Calculations on SnIrPtO6 (space group Cm, monoclinic) with DFT (LDA) yield a net magnetic moment per f.u. of 0.00 μ_B.
With DFT (r2SCAN), we obtain for LaThPb6 (space group P4/mmm, tetragonal) a total magnetization of 0.00 μB per formula unit.
With r2SCANh, we obtain for Hg3TeS2 (space group C2, monoclinic) a magnetic moment per formula unit of 0.00 μB.
Calculations on La2Ni3IrP4 (space group P-4m2, tetragonal) with DFT (r2SCAN) yield a net moment of 1.26 μB/formula unit.
Calculations on WMoSe2S2 (space group Pm, monoclinic) with r2SCAN+rVV10 yield a net magnetic moment per f.u. of 0.00 μ_B.
With vdW-DF-C09, we obtain for Ti2CrCo (space group Fm-3m) a magnetic moment of 0.56 μB per formula unit.
Calculations on CsCuF4 (space group I4/mcm, tetragonal) with hybrid DFT (HSE06) yield a magnetic moment of 0.00 μB/formula unit.
Calculations on CaY3CuAu3Si4 (space group P63/mmc, hexagonal) with DFT-PBEsol yield a magnetic moment of 0.00 μB per formula unit.
Calculations on Mn2Be17 (space group C2/m, monoclinic) with DFT (r2SCAN) yield a magnetic moment of 5.28 μB per formula unit.
With DFT (r2SCAN), we obtain for WNi3 (space group I4/mmm) a total magnetic moment per formula unit of 0.00 μB.
With PW91, we obtain for Mn4Sb3As (space group P-6m2) a total magnetic moment of 12.50 μB per formula unit.
Calculations on UMnSiN (space group P4/nmm, tetragonal) with r2SCAN+rVV10 yield a total magnetic moment of 4.17 μB per formula unit.
With DFT (r2SCAN), we obtain for CrB-type YGe a total spin moment per formula unit of 0.00 μB.
Calculations on Cu8Pt3IrTe7I8 (space group Cm, monoclinic) with DFT (r2SCAN) yield a total magnetization of 0.00 μB per formula unit.
With r2SCAN-L, we obtain for Ba2FeO2F2 (space group I4/mmm, tetragonal) (remark: another spin order may be lower) a magnetic moment of 3.68 μB per formula unit.
With DFT (r2SCAN), we obtain for CeScNi2Ge2 (space group P-3m1, trigonal) a magnetic moment of 0.00 μB per formula unit.
With LAK, we obtain for KLaRu2O6 (space group I-42m, tetragonal) (remark: another spin order may be lower) a total spin moment per formula unit of 4.02 μB.
Calculations on MgTiN2 (space group R-3m) with r2SCAN+rVV10 yield a total magnetization of 0.00 μB per formula unit.
With r2SCAN+U, we obtain for MnSb2F12 (space group R-3) a total magnetic moment of 0.00 μB/formula unit.
With SCAN, we obtain for TiMnS4 (space group P21/c, monoclinic) (remark: another spin order may be lower) a total magnetic moment per formula unit of 3.12 μB.
Calculations on Ti2AuAg3 (space group P4mm, tetragonal) with mBEEF (remark: another spin order may be lower) yield a net moment of 1.42 μB/formula unit.
Calculations on TiNb6Se13 (space group Pm, monoclinic) with r2SCAN+rVV10 (remark: the magnetic order is undecided) yield a magnetic moment of 3.04 μB per formula unit.
Calculations on TaW2Pd (space group P42/mmc, tetragonal) with DFT (r2SCAN) yield a net moment of 0.00 μB/formula unit.
Calculations on Cs3ScCl6 (space group Fm-3m, cubic) with r2SCAN+rVV10 yield a net magnetic moment per f.u. of 0.00 μ_B.